Calculated properties

With HSE06+D3, we obtain for (SF$_3$)(BF$_4$) (trifluorosulfonium tetrafluoroborate) [Cmc2$_1$] a unit cell volume (Z = 4) of 569.2 Å³ and a volume per atom of 15.81 Å³.